First-principles data

CeCuSe2 in P21/c was studied in DFT (r2SCAN), where its shear modulus μ equals 33.8 GPa, its E equals 86.2 GPa, its ν equals 0.27, its density equals 6.57 g/cm3, its K equals 62.6 GPa and its Ranganathan–Ostoja-Starzewski anisotropy index equals 0.28.
Conduction-band electrons in tin sulfide (SnS$_2$) in R$\bar{3}$m was studied in HSE06 + SOC, where its thermoelectric power at 300 K and a carrier density of 1e+18 cm⁻³ equals -559 μV K⁻¹, its thermoelectric power at 300 K and a carrier density of 1e+19 cm⁻³ equals -362 μV K⁻¹, its thermoelectric power at 300 K and a carrier density of 1e+20 cm⁻³ equals -175 μV K⁻¹ and its thermoelectric power at 300 K and a carrier density of 1e+21 cm⁻³ equals -43 μV K⁻¹.
K3Al(PO4)2 in C2/m was studied in DFT (r2SCAN), where its mean atomic volume equals 12.8 Å³/atom.
Within DFT (PBEsol), magnesium silver aluminum sulfide (Mg$_2$AgAlS$_4$) in I$\bar{4}$2m is found to have an incompressibility of 65 GPa.